Simulation summary

With Boltzmann equation in PET-MAD, on a structure that the potential relaxed and DFT didn't, we obtain for LiCuTe in F-43m (temperature: 300) a MLIP-predicted mean relative line width of the phonon modes at 300 K from the Peierls-Boltzmann equation of 5.43 %.